Formula, Symmetry, Method, Unit-cell volume (24 atoms) [Å³]
KAgThS3, "Cmcm, no. 63", r²SCAN+rVV10, 614.6